Simulation summary

We ran r²SCAN+rVV10 on tetragonal BaSrTi2O6 (100) [perovskite (110)] deposited on cubic BP (110) and found that its W_sep is 1.71 J m-2, its smallest cross-interface atomic separation is 1.46 Å and its potential step due to the interface dipole is -1.86 eV. When CrI5Rb2 in Cm is calculated with r²SCAN+U+rVV10, the hull distance is 65 meV atom⁻¹, the ρ_calc is 4.10 g/cc and the spin-orbit-corrected formation energy per atom is -1.062 eV atom⁻¹. When Bi2Hf4Mn in I4/mcm is calculated with r2SCAN, the modulus of the Hf atomic spin moment with SO coupling is 0.16 μB and the modulus of the Mn atomic spin moment with SO coupling is 2.09 μB. We ran r2SCAN on Sc6VBi2 in P-62m and found that its abs. cross section per particle volume (small sphere in water, 400–700 nm) is 15 μm²/μm³ and its abs. cross section per particle volume (small sphere in water, 700–1350 nm) is 4.8 μm²/μm³.